First-principles data

Crystal & Space group & Theory & Result \\
\hline
Sc$_{3}$TlS$_{5}$ & P2$_{1}$/m & r2SCAN+rVV10 & cell volume 409.1 Å³; number of formula units Z 2 \\
AlInO$_{3}$ & P6$_{3}$/mmc & MACE-MPA-0 (machine-learned potential) & cell volume 112.3 Å³; number of atoms in the cell 10 \\